Calculated properties

Q: What does r²SCAN give for a (100) slab of orthorhombic Ca₂PO₃N (space group Pnma, No. 62) (O termination above Ca)?
A: The energy of filled surface states above the top of the valence band is 0.18 eV, the energy of the lowest unoccupied surface state below the CBM is 1.77 eV and the scalar surface stress ½ Tr f (positive if tensile) is 0.1 N/m.

Q: What does r²SCAN give for cubic Pd₁₂Sc₃Pa (space group Im3̄m, No. 229)?
A: The average volume per atom is 16 A^3/atom.

Task: estimate the r²SCAN result for K3LiCu2F9 (space group P-3m1).
Answer: largest on-site spin moment (sphere-integrated) 0.98 μB

Task: estimate the r²SCAN result for orthorhombic Ti₂ScN₃ (space group Immm, No. 71).
Answer: unscreened plasma frequency 6.06 eV, √⟨v_F²⟩ 6.45 ×10⁵ m/s, resistivity–mean free path product (ρλ) 8.92 ×10⁻¹⁶ Ω m², minimum unscreened plasma frequency 5.29 eV, maximum plasma frequency 6.55 eV and resistivity–mean free path product along the best axis 7.91 ×10⁻¹⁶ Ω m²

Task: estimate the r²SCAN result for monoclinic rhodium diantimonide (space group P2₁/c, No. 14) (at a temperature of 600 K).
Answer: 100 × F_cubic/F_harmonic at classical thermal displacements 21, four-phonon scattering as a percentage of all scattering of heat-carrying phonons 8 and Wigner coherence term as a percentage of total κ_L 2

Task: estimate the r2SCAN+rVV10 with HSE06 band edges result for Pm-3m NdZn(100) on Pnma Bi2S3(100) (remark: this method failed a lab check: a barrier's change between two metals on one substrate; 4f levels left out).
Answer: φ_Bn -0.337 eV and φ_Bp 1.96 eV

Task: estimate the r²SCAN result for orthorhombic CuRh₄Ta₃ (space group Pmma, No. 51).
Answer: imaginary dielectric function ε_2 (interband only) at 3 eV 20 and imaginary dielectric function ε_2 (interband only) at 5 eV 13

Q: What does r2SCAN+U and HSE06 give for monoclinic FeAgP₂O₇ (space group P2₁/c, No. 14)?
A: The high-frequency relative permittivity is 3.30, the ionic dielectric constant is 6.62, the RI is 1.82, the optical anisotropy Δn is 0.024, the below-gap reflectance is 0.084 and the electronic polarisability is 13.6 Å³ per formula unit.

Q: What does r²SCAN give for cubic Ga₇Pd₃ (space group Im3̄m, No. 229)?
A: The Bader volume averaged over Pd sites is 19.0 Å^3 and the Bader volume averaged over Ga sites is 16.0 Å^3.

Q: What does r²SCAN give for tetragonal PdSrGeSi₂ (space group I4mm, No. 107)?
A: The ΔE_f is -0.5 eV per atom.

Task: estimate the r2SCAN+rVV10 result for the orthorhombic Ru₂Si (100)/rhombohedral Al₂O₃ (0001) interface.
Answer: shortest interatomic distance across the interface 1.84 Å and dipole potential step across the interface 1.06 eV

Task: estimate the r²SCAN result for SnTaV3O12 (space group R3c) (remark: signs depend on the cell's orientation).
Answer: electronic contribution to the Pockels coefficient r33 0.72 pm/V, electronic contribution to the Pockels coefficient r51 0.33 pm/V, electronic contribution to the Pockels coefficient r13 0.31 pm/V and electronic contribution to the Pockels coefficient r22 -0.09 pm/V

Q: What does r2SCAN+rVV10 give for non-crystalline (SiO₂)₀.₇₅(ZrO₂)₀.₂₅ (remark: a learned potential made the glass; this method failed its lab check; its conductivities tend to be low)?
A: The vibrational thermal conductivity at 100 K in the Allen–Feldman model is 0.394 W/(m K), the vibrational thermal conductivity at 150 K in the Allen–Feldman model is 0.528 W/(m K), the vibrational thermal conductivity at 200 K in the Allen–Feldman model is 0.620 W/(m K), the vibrational thermal conductivity at 250 K in the Allen–Feldman model is 0.686 W/(m K), the vibrational thermal conductivity at 400 K in the Allen–Feldman model is 0.808 W/(m K) and the vibrational thermal conductivity at 500 K in the Allen–Feldman model is 0.853 W/(m K).

Task: estimate the r²SCAN result for orthorhombic ZrScCuS₄ (space group Imma, No. 74).
Answer: B_0 85 GPa

Q: What does r2SCAN with the gap of HSE06, with independent particles give for monoclinic FeMgLa₂O₆ (space group C2/m, No. 12)?
A: The imaginary refractive index k of the film at 193 nm is 0.55 and the film refractive index at 193 nm is 2.16.

Q: What does HSE give for D03-ordered triiron aluminide?
A: The magnetic moment is 2.1 μB per atom.
Measurements on it find a saturation moment per atom of 1.3 μB.